Computed values

Q: What does r²SCAN+rVV10 give for Zn2GaCr3Te8 (space group R-3m)?
A: The energy above hull is 37 meV/atom, the cohesive energy is 3.12 eV/atom, the states at Fermi level is 0.016 per eV per atom, the unenhanced Sommerfeld coefficient is 0.6 mJ/(mol K²), the density is 6.18 g/cm³ and the formation energy with spin-orbit coupling is -0.427 eV/atom.

Task: estimate the r²SCAN result for Sr8InSn2 (space group C2/m).
Answer: energy above hull 60 meV/atom, cohesive energy 2.59 eV/atom, states at Fermi level 0.37 per eV per atom, unenhanced Sommerfeld coefficient 9.6 mJ/(mol K²), density 3.84 g/cm³ and formation energy with spin-orbit coupling -0.477 eV/atom

Task: estimate the r²SCAN result for Ga2LaCa (space group P4/mmm, no. 123).
Answer: energy above hull 95 meV/atom, cohesive energy 3.47 eV/atom, states at Fermi level 0.60 per eV per atom, unenhanced Sommerfeld coefficient 5.64 mJ/(mol K²) and density 5.17 g/cm³

Q: What does r²SCAN give for CuPd2Nb3 (space group P4/mmm, no. 123)?
A: The energy above hull is 62 meV/atom, the cohesive energy is 5.41 eV/atom, the states at Fermi level is 0.66 per eV per atom, the unenhanced Sommerfeld coefficient is 9.30 mJ/(mol K²) and the density is 9.82 g/cm³.

Task: estimate the r²SCAN result for Al4Mo2Yb (space group I4/mmm, no. 139).
Answer: energy above hull 25 meV/atom, cohesive energy 4.32 eV/atom, states at Fermi level 0.99 per eV per atom, unenhanced Sommerfeld coefficient 16.31 mJ/(mol K²) and density 6.57 g/cm³

Task: estimate the r²SCAN result for Zn7Ni5Sc (space group Imm2, no. 44).
Answer: energy above hull 23 meV/atom, cohesive energy 3.17 eV/atom, states at Fermi level 0.45 per eV per atom, unenhanced Sommerfeld coefficient 13.8 mJ/(mol K²) and density 7.77 g/cm³

Q: What does r²SCAN give for SnCoZr (space group F-43m, no. 216)?
A: The energy above hull is 38 meV/atom, the cohesive energy is 4.98 eV/atom, the states at Fermi level is 1.01 per eV per atom, the unenhanced Sommerfeld coefficient is 7.11 mJ/(mol K²), the density is 7.65 g/cm³ and the formation energy with spin-orbit coupling is -0.426 eV/atom.

Q: What does r²SCAN give for BaAu3In3 (space group Pmmn)?
A: The energy above hull is 0.0 meV/atom, the cohesive energy is 3.37 eV/atom, the states at Fermi level is 0.38 per eV per atom, the unenhanced Sommerfeld coefficient is 6.30 mJ/(mol K²), the density is 10.49 g/cm³ and the formation energy with spin-orbit coupling is -0.590 eV/atom.

Task: estimate the r²SCAN result for CuNi3La3 (space group Cmcm, no. 63).
Answer: energy above hull 3 meV/atom, cohesive energy 4.48 eV/atom, states at Fermi level 0.70 per eV per atom, unenhanced Sommerfeld coefficient 11.48 mJ/(mol K²) and density 7.62 g/cm³

Task: estimate the r²SCAN result for MoIr7 (space group Fm-3m).
Answer: energy above hull 38 meV/atom, cohesive energy 7.08 eV/atom, states at Fermi level 0.72 per eV per atom, unenhanced Sommerfeld coefficient 13.52 mJ/(mol K²), density 20.91 g/cm³ and formation energy with spin-orbit coupling -0.140 eV/atom

Task: estimate the r²SCAN result for Mo4ZrHf (space group F-43m, no. 216).
Answer: energy above hull 1 meV/atom, cohesive energy 5.91 eV/atom, states at Fermi level 0.49 per eV per atom, unenhanced Sommerfeld coefficient 6.90 mJ/(mol K²), density 9.99 g/cm³ and formation energy with spin-orbit coupling -0.149 eV/atom

Task: estimate the r²SCAN result for MgInGe (space group P-62m).
Answer: energy above hull 109 meV/atom, cohesive energy 2.73 eV/atom, states at Fermi level 0.30 per eV per atom, unenhanced Sommerfeld coefficient 2.13 mJ/(mol K²) and density 5.41 g/cm³

Q: What does r²SCAN give for Sc5NS4 (space group I4/m, no. 87)?
A: The energy above hull is 80 meV/atom, the cohesive energy is 5.73 eV/atom, the states at Fermi level is 0.49 per eV per atom, the unenhanced Sommerfeld coefficient is 11.4 mJ/(mol K²) and the density is 3.69 g/cm³.

Task: estimate the r²SCAN result for ZnAu8 (space group I4/mmm, no. 139).
Answer: energy above hull 8 meV/atom, cohesive energy 3.26 eV/atom, states at Fermi level 0.31 per eV per atom, unenhanced Sommerfeld coefficient 6.57 mJ/(mol K²), density 17.64 g/cm³ and formation energy with spin-orbit coupling -0.061 eV/atom

Task: estimate the r²SCAN result for Sn12InMg6 (space group R-3, no. 148).
Answer: energy above hull 205 meV/atom, cohesive energy 2.64 eV/atom, states at Fermi level 0.46 per eV per atom, unenhanced Sommerfeld coefficient 20.5 mJ/(mol K²), density 5.76 g/cm³ and formation energy with spin-orbit coupling 0.083 eV/atom

Task: estimate the r²SCAN result for Al3GaPt4La2 (space group P-4m2, no. 115).
Answer: energy above hull 8 meV/atom, cohesive energy 5.59 eV/atom, states at Fermi level 0.70 per eV per atom, unenhanced Sommerfeld coefficient 16.5 mJ/(mol K²), density 10.29 g/cm³ and formation energy with spin-orbit coupling -1.152 eV/atom